{"compound": "NbVPt6", "space_group": "P4/mmm", "method": "r²SCAN", "plasma frequency [eV]": 2.74, "Fermi-surface rms average of vF [×10⁵ m/s]": 3.02, "ρ0λ product [×10⁻¹⁶ Ω m²]": 24.8, "minimum plasma energy ħω_p [eV]": 2.69, "highest plasma frequency ωp in any direction [eV]": 2.76, "ρλ along the most favorable axis [×10⁻¹⁶ Ω m²]": 23.9}
{"compound": "Sc6As2TeSe3", "space_group": "C2/m", "method": "r²SCAN", "plasma frequency [eV]": 2.95, "Fermi-surface rms average of vF [×10⁵ m/s]": 4.08, "ρ0λ product [×10⁻¹⁶ Ω m²]": 24.7, "minimum plasma energy ħω_p [eV]": 2.18, "highest plasma frequency ωp in any direction [eV]": 3.66, "ρλ along the most favorable axis [×10⁻¹⁶ Ω m²]": 16.9}
{"compound": "orthorhombic PtCa5", "space_group": "Pnma, no. 62", "method": "r²SCAN", "plasma frequency [eV]": 2.51, "Fermi-surface rms average of vF [×10⁵ m/s]": 3.33, "ρ0λ product [×10⁻¹⁶ Ω m²]": 27.9, "minimum plasma energy ħω_p [eV]": 2.28, "highest plasma frequency ωp in any direction [eV]": 2.80, "ρλ along the most favorable axis [×10⁻¹⁶ Ω m²]": 23.6}
{"compound": "BaPd4Si4", "space_group": "I4/m", "method": "r²SCAN", "plasma frequency [eV]": 1.82, "Fermi-surface rms average of vF [×10⁵ m/s]": 3.73, "ρ0λ product [×10⁻¹⁶ Ω m²]": 68.0, "minimum plasma energy ħω_p [eV]": 1.53, "highest plasma frequency ωp in any direction [eV]": 2.30, "ρλ along the most favorable axis [×10⁻¹⁶ Ω m²]": 45.8}
{"compound": "monoclinic Zn3V2Zr4C3", "space_group": "C2/c, no. 15", "method": "r²SCAN", "plasma frequency [eV]": 2.35, "Fermi-surface rms average of vF [×10⁵ m/s]": 2.58, "ρ0λ product [×10⁻¹⁶ Ω m²]": 24.4, "minimum plasma energy ħω_p [eV]": 1.72, "highest plasma frequency ωp in any direction [eV]": 2.76, "ρλ along the most favorable axis [×10⁻¹⁶ Ω m²]": 17.7}
{"compound": "monoclinic Au3Ca2Ba2", "space_group": "C2/m, no. 12", "method": "r²SCAN", "plasma frequency [eV]": 2.04, "Fermi-surface rms average of vF [×10⁵ m/s]": 3.05, "ρ0λ product [×10⁻¹⁶ Ω m²]": 39.2, "minimum plasma energy ħω_p [eV]": 1.87, "highest plasma frequency ωp in any direction [eV]": 2.24, "ρλ along the most favorable axis [×10⁻¹⁶ Ω m²]": 33.8}
{"compound": "tetragonal Ta3Ca2Li2O10", "space_group": "I4/mmm, no. 139", "method": "r²SCAN", "plasma frequency [eV]": 2.53, "Fermi-surface rms average of vF [×10⁵ m/s]": 4.33, "ρ0λ product [×10⁻¹⁶ Ω m²]": 42.9, "minimum plasma energy ħω_p [eV]": 0.19, "highest plasma frequency ωp in any direction [eV]": 3.09, "ρλ along the most favorable axis [×10⁻¹⁶ Ω m²]": 29.0}
{"compound": "tetragonal Ir4VMg3", "space_group": "P4/mmm, no. 123", "method": "r²SCAN", "plasma frequency [eV]": 4.89, "Fermi-surface rms average of vF [×10⁵ m/s]": 4.87, "ρ0λ product [×10⁻¹⁶ Ω m²]": 12.4, "minimum plasma energy ħω_p [eV]": 2.19, "highest plasma frequency ωp in any direction [eV]": 5.79, "ρλ along the most favorable axis [×10⁻¹⁶ Ω m²]": 9.06}
{"compound": "tetragonal Al2TiZr", "space_group": "P4/mmm, no. 123", "method": "r²SCAN", "plasma frequency [eV]": 3.74, "Fermi-surface rms average of vF [×10⁵ m/s]": 4.56, "ρ0λ product [×10⁻¹⁶ Ω m²]": 17.5, "minimum plasma energy ħω_p [eV]": 3.63, "highest plasma frequency ωp in any direction [eV]": 3.79, "ρλ along the most favorable axis [×10⁻¹⁶ Ω m²]": 17.4}
{"compound": "monoclinic IrTiTe4", "space_group": "P2/m, no. 10", "method": "r2SCAN+rVV10", "plasma frequency [eV]": 2.52, "Fermi-surface rms average of vF [×10⁵ m/s]": 3.65, "ρ0λ product [×10⁻¹⁶ Ω m²]": 30.6, "minimum plasma energy ħω_p [eV]": 1.22, "highest plasma frequency ωp in any direction [eV]": 3.71, "ρλ along the most favorable axis [×10⁻¹⁶ Ω m²]": 16.2}
{"compound": "tetragonal Al2Ga2Pr", "space_group": "I4/mmm, no. 139", "method": "r²SCAN", "plasma frequency [eV]": 5.49, "Fermi-surface rms average of vF [×10⁵ m/s]": 7.37, "ρ0λ product [×10⁻¹⁶ Ω m²]": 12.9, "minimum plasma energy ħω_p [eV]": 4.96, "highest plasma frequency ωp in any direction [eV]": 6.42, "ρλ along the most favorable axis [×10⁻¹⁶ Ω m²]": 9.87}
{"compound": "hexagonal Ti3BBi", "space_group": "P63/mmc, no. 194", "method": "r²SCAN", "plasma frequency [eV]": 2.00, "Fermi-surface rms average of vF [×10⁵ m/s]": 2.57, "ρ0λ product [×10⁻¹⁶ Ω m²]": 33.6, "minimum plasma energy ħω_p [eV]": 1.95, "highest plasma frequency ωp in any direction [eV]": 2.02, "ρλ along the most favorable axis [×10⁻¹⁶ Ω m²]": 33.4}
{"compound": "rhombohedral PtV3Hf2", "space_group": "R-3m, no. 166", "method": "r²SCAN", "plasma frequency [eV]": 3.14, "Fermi-surface rms average of vF [×10⁵ m/s]": 2.71, "ρ0λ product [×10⁻¹⁶ Ω m²]": 14.6, "minimum plasma energy ħω_p [eV]": 2.50, "highest plasma frequency ωp in any direction [eV]": 3.42, "ρλ along the most favorable axis [×10⁻¹⁶ Ω m²]": 12.7}
{"compound": "GdRhSi", "space_group": "Pnma", "method": "r²SCAN", "plasma frequency [eV]": 2.30, "Fermi-surface rms average of vF [×10⁵ m/s]": 2.95, "ρ0λ product [×10⁻¹⁶ Ω m²]": 29.6, "minimum plasma energy ħω_p [eV]": 1.74, "highest plasma frequency ωp in any direction [eV]": 2.82, "ρλ along the most favorable axis [×10⁻¹⁶ Ω m²]": 19.3}
{"compound": "Sc5SnTe5", "space_group": "C2/m", "method": "r2SCAN+rVV10", "plasma frequency [eV]": 2.52, "Fermi-surface rms average of vF [×10⁵ m/s]": 5.00, "ρ0λ product [×10⁻¹⁶ Ω m²]": 39.4, "minimum plasma energy ħω_p [eV]": 2.38, "highest plasma frequency ωp in any direction [eV]": 2.75, "ρλ along the most favorable axis [×10⁻¹⁶ Ω m²]": 33.4}
{"compound": "orthorhombic Ga2NiSc5", "space_group": "Pbam, no. 55", "method": "r²SCAN", "plasma frequency [eV]": 1.97, "Fermi-surface rms average of vF [×10⁵ m/s]": 2.09, "ρ0λ product [×10⁻¹⁶ Ω m²]": 28.3, "minimum plasma energy ħω_p [eV]": 1.39, "highest plasma frequency ωp in any direction [eV]": 2.24, "ρλ along the most favorable axis [×10⁻¹⁶ Ω m²]": 23.1}
{"compound": "trigonal RuFe8Mo3", "space_group": "P3m1, no. 156", "method": "r²SCAN", "plasma frequency [eV]": 2.61, "Fermi-surface rms average of vF [×10⁵ m/s]": 1.85, "ρ0λ product [×10⁻¹⁶ Ω m²]": 14.9, "minimum plasma energy ħω_p [eV]": 2.13, "highest plasma frequency ωp in any direction [eV]": 2.82, "ρλ along the most favorable axis [×10⁻¹⁶ Ω m²]": 13.1}
{"compound": "Hf5Ga3", "space_group": "P63/mcm", "method": "r²SCAN", "plasma frequency [eV]": 2.44, "Fermi-surface rms average of vF [×10⁵ m/s]": 2.55, "ρ0λ product [×10⁻¹⁶ Ω m²]": 22.7, "minimum plasma energy ħω_p [eV]": 2.10, "highest plasma frequency ωp in any direction [eV]": 3.00, "ρλ along the most favorable axis [×10⁻¹⁶ Ω m²]": 15.0}
{"compound": "tetragonal Ga3Ni4Ti", "space_group": "P4/mmm, no. 123", "method": "r²SCAN", "plasma frequency [eV]": 4.69, "Fermi-surface rms average of vF [×10⁵ m/s]": 4.36, "ρ0λ product [×10⁻¹⁶ Ω m²]": 9.93, "minimum plasma energy ħω_p [eV]": 4.52, "highest plasma frequency ωp in any direction [eV]": 4.78, "ρλ along the most favorable axis [×10⁻¹⁶ Ω m²]": 9.87}
{"compound": "HfPt4Cu3", "space_group": "I4/mmm", "method": "r²SCAN", "plasma frequency [eV]": 3.97, "Fermi-surface rms average of vF [×10⁵ m/s]": 4.64, "ρ0λ product [×10⁻¹⁶ Ω m²]": 15.5, "minimum plasma energy ħω_p [eV]": 3.44, "highest plasma frequency ωp in any direction [eV]": 4.22, "ρλ along the most favorable axis [×10⁻¹⁶ Ω m²]": 13.5}
{"compound": "tetragonal InZn4Ag3Ca2", "space_group": "P-4m2, no. 115", "method": "r²SCAN", "plasma frequency [eV]": 5.65, "Fermi-surface rms average of vF [×10⁵ m/s]": 7.32, "ρ0λ product [×10⁻¹⁶ Ω m²]": 12.2, "minimum plasma energy ħω_p [eV]": 3.88, "highest plasma frequency ωp in any direction [eV]": 6.36, "ρλ along the most favorable axis [×10⁻¹⁶ Ω m²]": 9.84}
{"compound": "cubic Al2Zr3O", "space_group": "P4132, no. 213", "method": "r²SCAN", "plasma frequency [eV]": 1.76, "Fermi-surface rms average of vF [×10⁵ m/s]": 2.73, "ρ0λ product [×10⁻¹⁶ Ω m²]": 46.8}
{"compound": "monoclinic Sc5S7", "space_group": "C2/m, no. 12", "method": "r²SCAN", "plasma frequency [eV]": 2.05, "Fermi-surface rms average of vF [×10⁵ m/s]": 4.46, "ρ0λ product [×10⁻¹⁶ Ω m²]": 55.7, "minimum plasma energy ħω_p [eV]": 0.87, "highest plasma frequency ωp in any direction [eV]": 3.15, "ρλ along the most favorable axis [×10⁻¹⁶ Ω m²]": 24.3}
{"compound": "orthorhombic TiS", "space_group": "Pnma, no. 62", "method": "r²SCAN", "plasma frequency [eV]": 2.26, "Fermi-surface rms average of vF [×10⁵ m/s]": 2.64, "ρ0λ product [×10⁻¹⁶ Ω m²]": 28.5, "minimum plasma energy ħω_p [eV]": 1.81, "highest plasma frequency ωp in any direction [eV]": 2.54, "ρλ along the most favorable axis [×10⁻¹⁶ Ω m²]": 24.0}
{"compound": "monoclinic Ni3CaP2", "space_group": "C2/m, no. 12", "method": "r²SCAN", "plasma frequency [eV]": 2.48, "Fermi-surface rms average of vF [×10⁵ m/s]": 2.41, "ρ0λ product [×10⁻¹⁶ Ω m²]": 21.7, "minimum plasma energy ħω_p [eV]": 1.78, "highest plasma frequency ωp in any direction [eV]": 3.07, "ρλ along the most favorable axis [×10⁻¹⁶ Ω m²]": 14.2}
{"compound": "tetragonal In3YLa2", "space_group": "P4/mmm, no. 123", "method": "r²SCAN", "plasma frequency [eV]": 3.15, "Fermi-surface rms average of vF [×10⁵ m/s]": 4.85, "ρ0λ product [×10⁻¹⁶ Ω m²]": 28.8, "minimum plasma energy ħω_p [eV]": 2.50, "highest plasma frequency ωp in any direction [eV]": 3.43, "ρλ along the most favorable axis [×10⁻¹⁶ Ω m²]": 23.9}
{"compound": "monoclinic Sn2PdMg", "space_group": "P21/m, no. 11", "method": "r²SCAN", "plasma frequency [eV]": 5.33, "Fermi-surface rms average of vF [×10⁵ m/s]": 8.69, "ρ0λ product [×10⁻¹⁶ Ω m²]": 15.9, "minimum plasma energy ħω_p [eV]": 4.31, "highest plasma frequency ωp in any direction [eV]": 5.87, "ρλ along the most favorable axis [×10⁻¹⁶ Ω m²]": 13.5}
{"compound": "olivine-type NiPO4", "method": "r2SCAN+U", "plasma frequency [eV]": 0.97, "Fermi-surface rms average of vF [×10⁵ m/s]": 1.77, "ρ0λ product [×10⁻¹⁶ Ω m²]": 103, "minimum plasma energy ħω_p [eV]": 0.63, "highest plasma frequency ωp in any direction [eV]": 1.22, "ρλ along the most favorable axis [×10⁻¹⁶ Ω m²]": 68.8}
{"compound": "tetragonal In5PtRh4", "space_group": "P4/mmm, no. 123", "method": "r²SCAN", "plasma frequency [eV]": 4.76, "Fermi-surface rms average of vF [×10⁵ m/s]": 6.40, "ρ0λ product [×10⁻¹⁶ Ω m²]": 15.6, "minimum plasma energy ħω_p [eV]": 4.47, "highest plasma frequency ωp in any direction [eV]": 5.28, "ρλ along the most favorable axis [×10⁻¹⁶ Ω m²]": 13.3}
{"compound": "La4InBiN", "space_group": "Cmcm", "method": "r2SCAN+rVV10", "plasma frequency [eV]": 1.77, "Fermi-surface rms average of vF [×10⁵ m/s]": 2.23, "ρ0λ product [×10⁻¹⁶ Ω m²]": 39.3, "minimum plasma energy ħω_p [eV]": 1.56, "highest plasma frequency ωp in any direction [eV]": 2.10, "ρλ along the most favorable axis [×10⁻¹⁶ Ω m²]": 28.6}
{"compound": "tetragonal Ru2Ti3Hf", "space_group": "P4/mmm, no. 123", "method": "r²SCAN", "plasma frequency [eV]": 3.90, "Fermi-surface rms average of vF [×10⁵ m/s]": 3.84, "ρ0λ product [×10⁻¹⁶ Ω m²]": 13.3, "minimum plasma energy ħω_p [eV]": 3.17, "highest plasma frequency ωp in any direction [eV]": 4.21, "ρλ along the most favorable axis [×10⁻¹⁶ Ω m²]": 11.6}
{"compound": "rhombohedral YBaS2", "space_group": "R-3m, no. 166", "method": "r2SCAN+rVV10", "plasma frequency [eV]": 4.50, "Fermi-surface rms average of vF [×10⁵ m/s]": 7.41, "ρ0λ product [×10⁻¹⁶ Ω m²]": 18.6, "minimum plasma energy ħω_p [eV]": 4.45, "highest plasma frequency ωp in any direction [eV]": 4.52, "ρλ along the most favorable axis [×10⁻¹⁶ Ω m²]": 18.4}